DFT results

## orthorhombic RhEu3 (space group No. 62)
r²SCAN results
M_tot: 22.0 μB per formula unit

## tetragonal Sn2Mn4Ca (space group No. 136)
r²SCAN results
M_tot: 0.00 μB per formula unit

## rhombohedral RhNi3O6 (space group No. 146)
r²SCAN results
M_tot: 3.0 μB per formula unit

## rhombohedral Mn3CeBa4O12 (space group No. 166)
r2SCAN+U results
M_tot: 0.00 μB per formula unit

## HfVS4 (space group P-4m2)
PBEsol results
remark: another spin order may be lower
M_tot: 1.02 μB per formula unit

## PbPtSe3 (space group Pnma)
r2SCAN+rVV10 results
M_tot: 0.00 μB per formula unit

## hexagonal SnGaFe6 (space group No. 187)
WC results
remark: another spin order may be lower
M_tot: 13.26 μB per formula unit

## orthorhombic Zn2HgO3 (space group No. 43)
r²SCAN results
M_tot: 0.00 μB per formula unit

## tetragonal Ti3ScAs2 (space group No. 107)
r²SCAN results
M_tot: 0.00 μB per formula unit

## La3Ni2Ga9 (space group Immm)
PBE results
M_tot: 0.00 μB per formula unit

## Ti6Ru5Cu4 (space group I4/mmm)
r²SCAN results
M_tot: 0.00 μB per formula unit

## tetragonal PdIrFe2 (space group No. 123)
PBE results
M_tot: 0.00 μB per formula unit

## monoclinic C18H12CoN2S2 (space group No. 14)
r2SCAN+rVV10 results
M_tot: 0.00 μB per formula unit

## FeGaN2 (space group I-42d)
r²SCAN results
M_tot: 0.00 μB per formula unit

## tetragonal VLi2F6 (space group No. 136)
HSE06 results
M_tot: 1.00 μB per formula unit

## orthorhombic IrOsLaB2 (space group No. 43)
r²SCAN results
M_tot: 0.00 μB per formula unit